Simulation summary

When Cd5ZnSe6 [P3m1] is calculated with GW (G₀W₀@r²SCAN), the calculated direct band gap is 1.514 eV.

We ran r2SCAN on BaSnN2 [I-42d] and found that its shear modulus μ is 34.8 GPa, its E-modulus is 92.4 GPa, its Poisson's ratio σ is 0.33, its crystallographic density Dx is 6.36 g/cm^3, its hydrostatic bulk modulus is 79.4 GPa and its universal elastic anisotropy index is 1.9.

When P42/n Nb3Si(110) on R-3m B6P(10-11) is calculated with r²SCAN+rVV10, the minimum interfacial distance is 2.27 Å and the interfacial dipole energy is -0.948 eV.

We ran HSE06 on a random substitutional alloy of Pb0.933Hg0.067Te [#225] and found that its calculated band gap is 0.74 eV.

When Ca2CuIrN2 [#47] is calculated with r2SCAN, the mean atomic volume is 15.9 Å³/atom.

We ran r2SCAN on FeON [#139] and found that its magnetic moment is 0.00 Bohr magnetons per atom.

When Sc2ZnSe [#63] is calculated with PET-MAD-S 1.6 (machine-learned potential), the GH is 38.01 GPa, the Young's modulus (Voigt–Reuss–Hill average) is 97.35 GPa, the largest normal-mode wavenumber at the simulation cell's Brillouin-zone center is 235.0 cm-1, the polycrystalline Poisson's ratio ν (Hill average) is 0.281, the polycrystalline longitudinal elastic wave velocity vl is 5.064 km/s and the vt (polycrystal) is 2.797 km/s.

We ran r2SCAN on Ce2Te4O11Cl2 [#2] and found that its mh* at 12° from [101] is 0.80 m₀, its mh* at 8° from [1−1−1] is 1.3 m₀ and its mh* at 9° from [110] is 2.5 m₀.

We ran r2SCAN on Ca11(CN2)2N6 [#136] and found that its energy separation between the two highest valence bands is 0.00 eV.

When an orthorhombic CoAsS (100)/cubic Si (100) stack, coincidence cell 2 is calculated with r²SCAN+rVV10 with HSE06 band edges, the valence-band offset (CoAsS minus Si) is -0.617 eV and the conduction-band offset (CoAsS minus Si) is 0.0512 eV.

We ran r²SCAN with hybrid band edges on SiZrO4 on a 4H-SiC substrate (remark: a learned potential made the glass) and found that its valence-band offset (4H-SiC minus SiZrO4) is 2.90 eV.

We ran r²SCAN+rVV10 shifted to the HSE06 gap on C42H18F8O4 [#2] and found that its calculated E_onset − Eg is 0.02 eV, its E_onset (direct absorption, α = 10/μm) is 1.69 eV, its direct-transition absorption coefficient α(589 nm) is 0.00 per μm and its maximum theoretical PV efficiency for a 0.5-micrometer-thick absorber (direct absorption only) is 20.0 %.

We ran optB88-vdW on bismuth oxysulphide (Bi2O2S) [#58] and found that its calculated band gap is 0.85 eV.

When CdHgZn5S7 [#160] is calculated with r2SCAN, the lowest optical-branch frequency at the BZ center (negative for an imaginary mode) is 22.05 cm-1, the mean high-frequency relative permittivity is 5.878 and the n_avg (long-wavelength limit, mean over directions) is 2.425.

We ran BLYP on ordered Ge2.5Si2.5C [#8] (+2.4% [010] uniaxial strain, lateral dimensions fixed) and found that its DOS near EF (about ±0.4 eV) is 0.105 states/eV per atom.

When eta-W3Co3C is calculated with r2SCAN, the net spin magnetisation including spin-orbit coupling is 5.00 μB per formula unit.

When TiPt2S3Se3 [#156] ((0001) in-plane biaxial strain of -1.5%) is calculated with HISS, the calculated band gap is 0.92 eV.

When Ag2CuIBr2 [#36] is calculated with HSE06, the calculated band gap is 2.23 eV.

We ran r²SCAN+rVV10 on Pnnm PtO2(110) on P21/m Zn3Mo2O9(10-2) and found that its work of separation is 1.36 J/m2, its minimum interfacial distance is 1.91 Å and its interfacial dipole energy is 0.642 eV.

We ran r2SCAN on Cu3NbTeSe3 [#160] (T/K = 600) and found that its frequency at which the normalised accumulated lattice thermal conductivity reaches 50% is 34 cm-1 and its frequency at which the normalised accumulated lattice thermal conductivity reaches 90% is 68 cm-1.

When monoclinic Sb2AsS2 (20-1) on a trigonal BaMg2Bi2 (10-11) substrate is calculated with r²SCAN+rVV10, the work of separation is 0.54 J/m2 and the minimum interfacial distance is 2.62 Å.

We ran PBEsol on B-ditantalum pentoxide [#15] ((001) in-plane biaxial strain of -0.5%) and found that its lowest optical-branch frequency at the BZ center (negative for an imaginary mode) is 81.55 cm-1, its mean high-frequency relative permittivity is 5.655 and its n_avg (long-wavelength limit, mean over directions) is 2.378. In the lab, unstrained Ta2O5 (phase not stated) shows an electronic permittivity of 4.84 (refractive index squared) and a refractive index of 2.24 (single crystal, at 514.5 nm).

When HfTiSn [#129] is calculated with r2SCAN, the Ti quadrupolar coupling constant CQ (absolute value) is 2.55 MHz, the highest NQR transition frequency for Ti is 0.529 MHz, the Sn-site Vzz is -1.94 ×10²¹ V/m² and the electric field gradient asymmetry η at the tin nucleus is 0.19.

We ran r²SCAN+U on Ba3Fe2TiO9 [#164] and found that its Fermi-level density of states is 0.17 per eV per atom.